Simulation summary

We ran r²SCAN on Au4 Ga1 Mg1 Zn2 [R-3m] and found that its mean net atomic charge of Mg from Bader analysis is 1.64 e, its mean net atomic charge of Au from Bader analysis is -0.85 e, its mean net atomic charge of Zn from Bader analysis is 0.55 e and its mean net atomic charge of Ga from Bader analysis is 0.67 e.
When Ag2 Ga3 [Fdd2] is calculated with r²SCAN, the mean net atomic charge of Ag from Bader analysis is -0.23 e and the mean net atomic charge of Ga from Bader analysis is 0.15 e.
When Fe1 Pt2 Zr1 [I4/mmm] is calculated with r²SCAN, the mean net atomic charge of Zr from Bader analysis is 1.78 e, the mean net atomic charge of Fe from Bader analysis is 0.38 e and the mean net atomic charge of Pt from Bader analysis is -1.08 e.
We ran r²SCAN on N1 P1 Pa1 Pd1 [P4/nmm] and found that its mean net atomic charge of Pa from Bader analysis is 2.36 e, its mean net atomic charge of Pd from Bader analysis is -0.18 e, its mean net atomic charge of P from Bader analysis is -0.66 e and its mean net atomic charge of N from Bader analysis is -1.53 e.
We ran r²SCAN on Ag1 Pd4 Sn3 Sr2 [P-4m2] and found that its mean net atomic charge of Sr from Bader analysis is 1.44 e, its mean net atomic charge of Pd from Bader analysis is -0.80 e, its mean net atomic charge of Ag from Bader analysis is -0.19 e and its mean net atomic charge of Sn from Bader analysis is 0.17 e.
We ran r2SCAN+U+rVV10 on Ag1 Br6 Co2 [C2/c] and found that its mean net atomic charge of Ag from Bader analysis is 0.67 e, its mean net atomic charge of Co from Bader analysis is 1.09 e and its mean net atomic charge of Br from Bader analysis is -0.47 e.
We ran r²SCAN on Hf1 Mo1 Si1 [Pnma] and found that its mean net atomic charge of Hf from Bader analysis is 1.46 e, its mean net atomic charge of Mo from Bader analysis is -0.17 e and its mean net atomic charge of Si from Bader analysis is -1.29 e.
We ran r2SCAN+rVV10 on Br3 H1 Sr1 [Pna2_1] and found that its mean net atomic charge of Sr from Bader analysis is 1.61 e, its mean net atomic charge of H from Bader analysis is 0.25 e and its mean net atomic charge of Br from Bader analysis is -0.62 e.
When In1 Te1 [C2/m] is calculated with r2SCAN+rVV10, the mean net atomic charge of In from Bader analysis is 0.57 e and the mean net atomic charge of Te from Bader analysis is -0.57 e.
When Cs2 I4 Po1 [I4/mmm] is calculated with r2SCAN+rVV10, the mean net atomic charge of Cs from Bader analysis is 0.82 e, the mean net atomic charge of Po from Bader analysis is 0.54 e and the mean net atomic charge of I from Bader analysis is -0.55 e.
When Al2 Ge1 S4 [Cccm] is calculated with r²SCAN, the mean net atomic charge of Al from Bader analysis is 2.35 e, the mean net atomic charge of Ge from Bader analysis is 1.00 e and the mean net atomic charge of S from Bader analysis is -1.42 e.
When La5 S4 Sb1 [I4/mmm] is calculated with r2SCAN+rVV10, the mean net atomic charge of La from Bader analysis is 1.57 e, the mean net atomic charge of Sb from Bader analysis is -1.61 e and the mean net atomic charge of S from Bader analysis is -1.57 e.
We ran r2SCAN+rVV10 on C15H15N3O3S [P-1] and found that its mean net atomic charge of C from Bader analysis is 0.22 e, its mean net atomic charge of H from Bader analysis is 0.17 e, its mean net atomic charge of O from Bader analysis is -1.30 e, its mean net atomic charge of N from Bader analysis is -1.41 e and its mean net atomic charge of S from Bader analysis is 2.36 e.
When Mo4 Nb1 W1 [Cmmm] is calculated with r²SCAN, the mean net atomic charge of Nb from Bader analysis is 0.74 e, the mean net atomic charge of W from Bader analysis is -0.31 e and the mean net atomic charge of Mo from Bader analysis is -0.11 e.
When MnNiCu2 [I4/mmm] is calculated with r²SCAN, the mean net atomic charge of Mn from Bader analysis is 0.67 e, the mean net atomic charge of Ni from Bader analysis is -0.30 e and the mean net atomic charge of Cu from Bader analysis is -0.18 e.
When Cd3 Cl6 Hg3 P2 [P-3m1] is calculated with r2SCAN+rVV10, the mean net atomic charge of Hg from Bader analysis is 0.40 e, the mean net atomic charge of Cd from Bader analysis is 1.09 e, the mean net atomic charge of P from Bader analysis is -0.28 e and the mean net atomic charge of Cl from Bader analysis is -0.65 e.
When NiRhTe4 [P2/m] is calculated with r2SCAN+rVV10, the mean net atomic charge of Ni from Bader analysis is 0.07 e, the mean net atomic charge of Rh from Bader analysis is -0.21 e and the mean net atomic charge of Te from Bader analysis is 0.04 e.
When C16H12Br2N2 [Cc] is calculated with r2SCAN+rVV10, the mean net atomic charge of C from Bader analysis is 0.11 e, the mean net atomic charge of H from Bader analysis is 0.08 e, the mean net atomic charge of N from Bader analysis is -1.29 e and the mean net atomic charge of Br from Bader analysis is -0.07 e.
When Cu1 K1 Na4 O2 S1 [P4/mmm] is calculated with r²SCAN, the mean net atomic charge of K from Bader analysis is 0.75 e, the mean net atomic charge of Na from Bader analysis is 0.85 e, the mean net atomic charge of Cu from Bader analysis is 0.30 e, the mean net atomic charge of O from Bader analysis is -1.41 e and the mean net atomic charge of S from Bader analysis is -1.62 e.
We ran r²SCAN on CaGeSi [R-3m] and found that its mean net atomic charge of Ca from Bader analysis is 1.37 e, its mean net atomic charge of Ge from Bader analysis is -0.66 e and its mean net atomic charge of Si from Bader analysis is -0.70 e.
We ran r2SCAN+rVV10 on C12H11N3 [P2_1] and found that its mean net atomic charge of C from Bader analysis is 0.03 e, its mean net atomic charge of H from Bader analysis is 0.10 e and its mean net atomic charge of N from Bader analysis is -0.48 e.
We ran r2SCAN+rVV10 on Ga1 La2 Sb4 [P-4m2] and found that its mean net atomic charge of La from Bader analysis is 1.49 e, its mean net atomic charge of Ga from Bader analysis is 0.09 e and its mean net atomic charge of Sb from Bader analysis is -0.77 e.
When ScHf4N5 [I4/m] is calculated with r²SCAN, the mean net atomic charge of Sc from Bader analysis is 1.74 e, the mean net atomic charge of Hf from Bader analysis is 2.07 e and the mean net atomic charge of N from Bader analysis is -2.00 e.
When Ca1 F5 In1 [C2/c] is calculated with r²SCAN, the mean net atomic charge of Ca from Bader analysis is 1.72 e, the mean net atomic charge of In from Bader analysis is 2.22 e and the mean net atomic charge of F from Bader analysis is -0.79 e.